Simulation summary

- WMoS$_4$ (space group P-6m2, no. 187), under biaxial strain of +4.5% in the (0001) plane: rev-vdW-DF2 energy relative to the unstrained structure 58.41 meV per atom, half-trace of the in-plane stress tensor (compression negative) 10.79 GPa
- Bi$_2$OS$_2$ (space group P4/nmm, no. 129): HSE06 with spin–orbit coupling σ/τ at zero doping and T = 300 K 4.2e-05 ×10¹⁸ per Ω m s, σ/τ at zero doping and T = 600 K 0.040 ×10¹⁸ per Ω m s, σ/τ at zero doping and T = 900 K 0.45 ×10¹⁸ per Ω m s
- alpha-PbO2-type SnO$_2$ (space group Pbcn, no. 60), Sn-site Sb, at the allowed chemical potentials that minimize its formation energy: r²SCAN with HSE06 band edges (remark: further charges may be stable) E$_{form}$ at the VBM (q = +1) -3.21 eV
- Sr$_6$CaZr(BO$_3$)$_6$ (space group R-3, no. 148), Ca-site Ho: HSE (remark: further charges may be stable; 4f levels left out) (1+/0) charge transition level above the VBM 5.28 eV, (1+/0) charge transition level below the CBM 0.80 eV
- Fe$_2$BP$_3$O$_{12}$ (space group P6$_3$/m, no. 176): HSE calculated smallest direct band-gap energy E$_g$,dir 4.15 eV
- Cs$_2$KFeOF$_5$ (space group I4mm, no. 107): r²SCAN+U energy above the convex hull 82 meV per atom, crystal density 4.33 g cm⁻³
- Sr$_2$ZnWO$_6$ (space group P2$_1$/c, no. 14), Zn-site Al: r²SCAN with HSE06 band edges (remark: further charges may be stable; The perfect crystal gains by a distortion that a defect or a carrier set off in another calculation, so it is probably unstable at 0 K, and these numbers are for the undistorted form) (1+/0) charge transition level above the VBM 3.74 eV, (1+/0) charge transition level below the CBM 0.84 eV
- thortveitite-type Mn2P2O7 (space group C2/m): r²SCAN+D3 (remark: D3 may have made this false; in its own antiferromagnetic order) total magnetic moment per atom 0.00 μ_B/atom
- amorphous HfO2, Sn on Hf's site: HSE (remark: this method missed its lab check; a learned potential made the glass; only 3 of 6 sites gave a value) 1σ site-to-site variation in the vertical trap level above E$_V$, charge state change +1 to 0 0.64 eV
- Zr$_3$O (space group R32, no. 155), neutral vacant O site, 6c site (0, 0, 0.21), under O-rich conditions: r²SCAN formation energy before relaxation 6.15 eV, ΔM$_{net}$ 0.0 μB
- Ag$_3$Zn$_7$ (space group C2/m, no. 12): r²SCAN Drude plasma frequency 8.69 eV, v$_F$,rms 13.9 ×10⁵ m/s, ρλ 9.44 ×10⁻¹⁶ Ω m², ω$_p$,min 8.31 eV, plasma frequency along the direction where it is highest 8.91 eV, ρλ product along the best axis 9.11 ×10⁻¹⁶ Ω m²
- NaAgGa2Te4 (space group I-4), -0.75% biaxial strain in the (001) plane: r²SCAN minimum optical phonon frequency ω$_{min}$ at the Γ point (imaginary modes negative) 26.62 cm^-1
- monoclinic C12HNF10 (space group C2, no. 5): r²SCAN with spin–orbit coupling valence-band spin splitting Δ$_v$ 0.00 meV, magnitude of the conduction-band spin splitting 0.00 meV
- V$_2$Ru$_5$Ir (space group Amm2, no. 38): r²SCAN magnitude of the spin contribution to the vanadium magnetic moment in the presence of SOC 0.57 μB, magnitude of the spin contribution to the ruthenium magnetic moment in the presence of SOC 0.13 μB, spin contribution to the total magnetic moment with SOC 0.60 μB per formula unit
- Ti2TaMo2 (space group R-3m), (0001) surface, 4.6 Å film: r²SCAN+SOC surface energy σ 2.33 J m-2
- SrCaPd2Zn2 (space group P-3m1): r²SCAN spectral width of the indefinite-permittivity range 0.18 eV, absorptive part ε$_2$ of the interband dielectric function averaged from 800 to 2500 nm 18
- Sc$_3$BiP$_2$ (space group P6$_3$/mmc, no. 194): HSE calculated E$_g$^SOC 0.00 eV
- BaTiNiAs$_2$, (100) film, ~12 Å thick, outermost Ti replaced by Zr: HSE (remark: doubtful) ionisation energy 3.91 eV
- Hf$_2$MoSb (space group P4/mmm, no. 123): MS1 formation energy -0.36 eV atom⁻¹
- Fe$_2$CoB$_2$ (space group Immm, no. 71), under 15 GPa: SevenNet-0 (machine-learned potential) volume per atom 8.2 Å³/atom
- stannite CuZn$_2$InSe$_4$: r²SCAN static dielectric constant κ 11.1
- EuCrH5 (space group Pnma): r²SCAN Cr quadrupolar coupling magnitude 7.45 MHz, highest Cr NQR frequency 3.91 MHz
- rhombohedral CoZrF$_6$ (space group R-3, no. 148): r²SCAN+U spacing between the uppermost valence band and the next one of like spin 0.00 eV
- Cu$_2$V$_2$O$_7$ (space group C2/m, no. 12): r²SCAN energy above the convex hull 15 meV per atom, cohesive energy E$_c$ 5.24 eV atom⁻¹, crystal density 3.89 g cm⁻³ [expt.: Cu2V2O7 (β (ziesite), C2/c): density 3.86 g/cm³ (measured specific gravity, synthetic)]
- SrEu$_2$AsCl$_3$ (space group P4/mmm, no. 123): r²SCAN+rVV10 total magnetic moment per atom 2.00 μ_B/atom
- HfTiTa$_{14}$ (space group Cmmm, no. 65): r²SCAN unscreened Drude ħω_p 6.11 eV, minimum unscreened plasma energy over polarizations 5.29 eV, energy of the lowest-lying plasmon 21.25 eV, plasmonic quality factor −ε$_1$/ε$_2$ at 633 nm 0.93, fraction of incident sunlight absorbed by an opaque specimen 31 %, daylight transmission at 10 nm thickness 48 %
- CuMgVO$_4$ (space group Cmcm, no. 63), vacant Cu site: HSE (remark: further charges may be stable) (0/1−) charge transition level above the VBM 0.60 eV, (0/1−) charge transition level below the CBM 2.04 eV
- ZnCr(BO$_3$)$_2$ (space group R-3, no. 148): r²SCAN+U average Bader volume of Zn 8.6 Å^3, average Bader volume of Cr 6.8 Å^3, average Bader volume of B 1.4 Å^3, average Bader volume of O 11.6 Å^3
- 6H-ZnS(21-30), outermost layer half a plane of ZnS, subsurface ZnS, from the bulk band edges: r²SCAN surface ionisation energy 6.35 eV [expt.: ZnS (phase not stated): surface ionisation energy 7.5 eV (photothreshold)]
- ZrRhCuIn (space group F-43m): r²SCAN volume per atom 16.8 Å³/atom
- Ti$_5$Ge$_3$ (space group P6$_3$/mcm, no. 193): r²SCAN shear modulus 89 GPa, Young's modulus 220 GPa
- Cu2Sc2SeSTe2 (space group C2): r²SCAN formation energy -1.05 eV atom⁻¹